When Ni$_{8}$Rh$_{3}$Pd$_{2}$H$_{5}$ (nickel rhodium palladium hydride) (space group C2/m) is calculated with r²SCAN, the formation energy is 0.07 eV/atom.
We ran GGA-PBE on a neutral Al vacancy in wurtzite AlN (space group P63mc) (36-atom cell, N-rich) (remark: doubtful: it includes the strain energy of another functional's geometry) and found that its formation energy is 6.06 eV.